First-principles data

According to r2SCAN+D3(BJ), Zr2TiV3N8 (space group No. 8) has a volume of 9.8 Å³ per atom.